[optB86b-vdW] orthorhombic LuScO2I2 [Pma2]: volume = 22.6 Å³/atom
[DFT (r2SCAN)] Ca3Ni5Ga [Imma]: density = 5.68 g/cm³, energy above competing phases = 39 meV/atom, cohesive energy = 3.80 eV/atom, states at Fermi level = 0.57 per eV per atom